## Al₂TeS₅ [P1]
r²SCAN+rVV10 results
cell volume: 1341 Å³
number of formula units Z: 7

## Ta₄FeCo [I422]
DFT (r2SCAN) results
cell volume: 184.5 Å³
number of formula units Z: 2

## titanium(IV) pyrophosphate [P2₁]
r²SCAN+rVV10 results
cell volume (Z = 2): 257.0 Å³

## KInO₂ [R-3m]
SCAN+rVV10 results
cell volume (hexagonal axes, 12 atoms): 172.0 Å³

## Mg2Ti3O8 [P63mc]
SevenNet-l3i5 (machine-learned potential) results
cell volume: 291.3 Å³
number of formula units Z: 2
volume per atom: 11.20 Å³

## Ni2TlAl [P4/mmm]
MACE-MPA-0 (machine-learned potential) results
cell volume: 58.01 Å³
number of atoms in the cell: 4
volume per atom: 14.50 Å³

## Rh₃Ge₂ [Pnma]
DFT (r2SCAN) results
cell volume: 303.6 Å³
number of formula units Z: 4

## molybdenum diphosphide [C2/m]
hybrid DFT (HSE06) results
cell volume (Z = 4): 171.3 Å³

## cubic PbVO₃ [Pm-3m]
DFT (r2SCAN) results
cell volume: 58.15 Å³
number of formula units Z: 1

## MgZrGa₂ [P4/mmm]
DFT (PBEsol) results
cell volume (4 atoms): 70.00 Å³
volume per atom: 17.50 Å³

## LaAg₃Al₂ [P6/mmm]
PET-MAD-S 1.6 (machine-learned potential) results
cell volume (6 atoms): 120.4 Å³

## strontium peroxide [I4/mmm]
MACE-MPA-0 (a learned potential that was trained on PBE), at its own relaxed structure and not DFT's results
cell volume (Z = 2): 88.56 Å³

## Rb₂OsO₂Cl₄ [I4/mmm]
r²SCAN+rVV10 results
cell volume: 442.1 Å³
number of atoms in the cell: 18

## Zn₂GaO₂N [Cmc2₁]
hybrid DFT (HSE06) results
cell volume: 281.8 Å³
number of atoms in the cell: 24

## Ti₃V₃C₄ [P3m1]
DFT (LDA) results
cell volume: 108.0 Å³
number of formula units Z: 1

## TlScCdF₆ [P312]
r²SCAN+SOC results
cell volume (9 atoms): 165.1 Å³

## Lu₆RhN₄ [I4/mmm]
DFT (r2SCAN) results
cell volume: 341.0 Å³
number of formula units Z: 2

## NbTi₂SiC₄ [P3m1]
DFT (PBEsol) results
cell volume (8 atoms): 100.0 Å³
volume per atom: 12.50 Å³

## ZrPtSi [Pnma]
DFT (PBE) results
cell volume: 198.6 Å³
number of formula units Z: 4
volume per atom: 16.55 Å³

## CdBe₄S₂Se₃ [Imm2]
PET-MAD-S 1.6 (machine-learned potential) results
cell volume (20 atoms): 358.6 Å³

## Pb₂In₂Sb₂Te₃ [R-3m]
r²SCAN+rVV10 results
cell volume (hexagonal axes, 27 atoms): 978.8 Å³

## Hf5ZrC4 [C2/m]
DFT (r2SCAN) results
cell volume: 300.2 Å³
number of atoms in the cell: 20

## lead monoxide [Pmn2₁]
optB86b-vdW results
cell volume: 75.16 Å³
number of formula units Z: 2
volume per atom: 18.79 Å³

## vanadium(V) oxide [C222₁]
DFT (r2SCAN) results
cell volume: 277.5 Å³
number of formula units Z: 4
volume per atom: 9.910 Å³

## Fe4Co3Pt [Cmmm]
DFT (r2SCAN) results
cell volume: 193.9 Å³
number of formula units Z: 2

## Ti8GaC4 [I4/m]
GFN1-xTB (tight binding) results
cell volume: 332.8 Å³
number of formula units Z: 2

## Zn₃W₃O₈ [P6₃mc]
DFT (r2SCAN) results
cell volume: 731.4 Å³
number of formula units Z: 4

## InSbS₂ [R-3m]
PET-OMAD-S (machine-learned potential) results
cell volume (hexagonal axes): 283.7 Å³
number of atoms in the cell: 12

## CuZn₂GaSe₄ [I-4]
hybrid DFT (HSE06) results
cell volume: 362.4 Å³
number of formula units Z: 2

## Mn₂Fe₂Pd₃ [Imm2]
DFT (PBEsol) results
remark: doubtful
cell volume: 177.6 Å³
number of atoms in the cell: 14

## Cd3As2O8 [P-1]
DFT (PBEsol) results
cell volume: 186.4 Å³
number of formula units Z: 1
volume per atom: 14.34 Å³

## PbSnO3 [R-3c]
r²SCAN+rVV10 results
cell volume (hexagonal axes): 401.1 Å³
number of formula units Z: 6
volume per atom: 13.37 Å³